Q: What does r2SCAN give for NiHg2O (R3m)?
A: The cell volume V (hexagonal axes, 12 atoms) is 204.6 Å³ and the volume per atom is 17.05 Å³.

Q: What does r2SCAN give for Au2CdPbS2Se2 (Fmm2)?
A: The unit cell volume (32 atoms) is 854.4 Å³.

Task: estimate the PET-MAD-S 1.6 (machine-learned potential) result for SiSn (F-43m).
Answer: cell volume V 219.2 Å³, number of formula units Z 4 and volume per atom 27.40 Å³

Task: estimate the r2SCAN result for B3Re2 (R-3m).
Answer: volume of the unit cell (hexagonal axes, 15 atoms) 144.6 Å³ and volume per atom 9.640 Å³

Q: What does r²SCAN+rVV10 give for CsMn4As3 (P-3m1)?
A: The unit cell volume is 189.4 Å³ and the number of formula units Z is 1.

Q: What does optB88-vdW give for Co3O4 (Fd-3m)?
A: The unit cell volume is 528.6 Å³ and the number of formula units Z is 8.

Task: estimate the PBE result for diniobium pentoxide (Pmmn).
Answer: conventional cell volume 200.3 Å³, number of formula units Z 2 and volume per atom 14.30 Å³

Q: What does r²SCAN+rVV10 give for tin monoarsenide (Pbam)?
A: The cell volume is 741.8 Å³ and the number of formula units Z is 12.

Q: What does r2SCAN give for Ti3N4 (P63/m)?
A: The unit cell volume is 166.2 Å³, the number of formula units Z is 2 and the volume per atom is 11.87 Å³.

Task: estimate the LDA result for HfNbSn2Te8 (Cm).
Answer: unit cell volume (24 atoms) 699.9 Å³ and volume per atom 29.16 Å³

Q: What does PET-MAD-S 1.6 (machine-learned potential) give for BMg2 (P4_2/mnm)?
A: The unit cell volume (Z = 2) is 107.2 Å³.

Task: estimate the r²SCAN+U result for Na4Ni5O10 (P-1).
Answer: cell volume 192.8 Å³ and number of formula units Z 1

Task: estimate the HSE06 result for Ag3SbSe3 (R3c).
Answer: volume of the conventional unit cell (hexagonal axes) 1091 Å³, number of formula units Z 6 and volume per atom 25.98 Å³

Task: estimate the PBE result for BaEr2O4 (Fd-3m).
Answer: cell volume V (56 atoms) 976.1 Å³ and volume per atom 17.43 Å³

Q: What does LDA give for face-centered cubic palladium?
A: The cell volume V (4 atoms) is 56.61 Å³.

Q: What does GFN1-xTB (tight binding) give for GeSi4Sn (P3m1)?
A: The cell volume is 285.7 Å³ and the number of atoms in the cell is 12.

Q: What does PBEsol give for Ca2In4O9Sr (R32)?
A: The volume of the conventional unit cell (hexagonal axes, Z = 3) is 673.4 Å³.

Q: What does optB86b-vdW give for TlAgS (Pnma)?
A: The cell volume V (12 atoms) is 283.3 Å³ and the volume per atom is 23.61 Å³.

Task: estimate the OFR2 result for Ba3O5Ti (P-43m).
Answer: volume of the unit cell (9 atoms) 172.1 Å³ and volume per atom 19.12 Å³

Task: estimate the PBEsol result for AgAlPtRu (F-43m).
Answer: volume of the unit cell 237.7 Å³ and number of formula units Z 4

Q: What does PW91 give for wurtzite zinc monoxide (P6_3mc)?
A: The unit-cell volume is 48.92 Å³ and the number of atoms in the cell is 4.

Q: What does MACE-MPA-0 (machine-learned potential) give for anatase-type tin(IV) oxide?
A: The unit cell volume is 169.4 Å³ and the number of formula units Z is 4.

Q: What does r2SCAN give for Nb3RuTi (R3m)?
A: The unit cell volume (hexagonal axes) is 249.6 Å³, the number of atoms in the cell is 15 and the volume per atom is 16.64 Å³.

Task: estimate the LDA result for B1 muriate of potash.
Answer: unit cell volume 224.3 Å³ and number of formula units Z 4

Q: What does HSE06 give for FeGeLiO4 (Imma)?
A: The conventional cell volume is 283.4 Å³ and the number of formula units Z is 4.

Q: What does r2SCAN give for CoSi2TaZr (I-4m2)?
A: The volume of the unit cell (Z = 2) is 158.7 Å³.

Task: estimate the PBE+U result for LiMnAlF6 (P321).
Answer: unit-cell volume 306.2 Å³, number of formula units Z 3 and volume per atom 11.34 Å³

Q: What does PBE give for Pb2ZnS3 (P3m1)?
A: The volume of the unit cell (6 atoms) is 176.8 Å³.

Task: estimate the r2SCAN result for GdH4Ir2Th (Amm2).
Answer: conventional cell volume (16 atoms) 209.1 Å³ and volume per atom 13.07 Å³

Q: What does PBEsol give for MgS2Zn (Pmc2_1)?
A: The unit cell volume is 166.9 Å³ and the number of formula units Z is 2.

Task: estimate the r2SCAN result for CdCu2GeTe4 (Fmm2).
Answer: cell volume V 913.0 Å³ and number of atoms in the cell 32

Task: estimate the r²SCAN+rVV10 result for Mg5ZnSe (P4/mmm).
Answer: unit cell volume (7 atoms) 151.8 Å³